DFT results

Zn2MnTa2O8 (C2/c) by r2SCAN+U shifted to the HSE06 gap → refractive index at 589 nm (at 42° from a) 2.10, refractive index at 589 nm (along b) 2.12, refractive index at 589 nm (at 42° from c) 2.14
La5Rh2O12 (C2/m) by r2SCAN shifted to the HSE06 gap → refractive index at 589 nm (nearly perpendicular to the ac plane) 1.90, refractive index at 589 nm (at 4° from c) 2.41, refractive index at 589 nm (nearly perpendicular to the bc plane) 3.06
NaCoFeF6 (P-31c) by r2SCAN+U shifted to the HSE06 gap → refractive index at 589 nm (across c) 1.53, refractive index at 589 nm (along c) 1.48
Tl3Zn2CrF9 (C2/m, No. 12) by r2SCAN+U shifted to the HSE06 gap → refractive index at 589 nm (along c) 1.83, refractive index at 589 nm (along b) 1.83, refractive index at 589 nm (perpendicular to the bc plane) 1.85
C16H28N10O10Zn (P-1) by r2SCAN+rVV10 shifted to the HSE06 gap → refractive index at 589 nm (at 21° from a) 1.59, refractive index at 589 nm (at 50° from b) 1.70, refractive index at 589 nm (at 40° from b) 1.74
Na3LaAc2S6 (C2/m) by r2SCAN+rVV10 shifted to the HSE06 gap → refractive index at 589 nm (at 37° from c) 2.20, refractive index at 589 nm (along b) 2.32, refractive index at 589 nm (at 47° from a) 2.32
Bi3SbO7 (C222_1, No. 20) by r2SCAN shifted to the HSE06 gap + spin-orbit coupling → refractive index at 589 nm (along a) 2.52, refractive index at 589 nm (along b) 2.56, refractive index at 589 nm (along c) 2.54
HgZn3(CO3)4 (R32, No. 155) by r2SCAN shifted to the HSE06 gap → refractive index at 589 nm (across c) 1.90, refractive index at 589 nm (along c) 1.67
HgB4O6F2 (P-1, No. 2) by r2SCAN shifted to the HSE06 gap → refractive index at 589 nm (nearly perpendicular to the ab plane) 1.54, refractive index at 589 nm (at 56° from b) 1.63, refractive index at 589 nm (at 29° from a) 1.71
Sr2AmTaO6 (P2_1/c, No. 14) by r2SCAN shifted to the HSE06 gap → refractive index at 589 nm (nearly perpendicular to the ab plane) 2.01, refractive index at 589 nm (at 3° from a) 2.02, refractive index at 589 nm (along b) 2.03
Cs2WSCl5 (I4mm) by r2SCAN+U+rVV10 shifted to the HSE06 gap → refractive index at 589 nm (across c) 2.00, refractive index at 589 nm (along c) 2.45
K3Al2(AsO4)3 (Pna21) by r2SCAN shifted to the HSE06 gap → refractive index at 589 nm (along a) 1.57, refractive index at 589 nm (along b) 1.56, refractive index at 589 nm (along c) 1.56
Cs3YSc2Te6 (C2/m, No. 12) by r2SCAN+rVV10 shifted to the HSE06 gap → refractive index at 589 nm (perpendicular to the ab plane) 2.73, refractive index at 589 nm (along b) 3.09, refractive index at 589 nm (along a) 3.09
Li4NiTaO6 (C2, No. 5) by r2SCAN+U shifted to the HSE06 gap → refractive index at 589 nm (at 37° from c) 2.11, refractive index at 589 nm (along b) 2.19, refractive index at 589 nm (at 19° from a) 2.40